[r2SCAN+U] LaUTiO6 (P-31c): average QTAIM charge of La = 2.28 e, average QTAIM charge of U = 2.81 e, average QTAIM charge of Ti = 2.37 e, average QTAIM charge of O = -1.24 e
[r2SCAN] Ti5Sn3 (P63/mcm): absorption cross section per unit volume of a small sphere in water from 400 to 700 nm = 17 μm²/μm³, absorption cross section per unit volume of a small sphere in water from 700 to 1350 nm = 4.4 μm²/μm³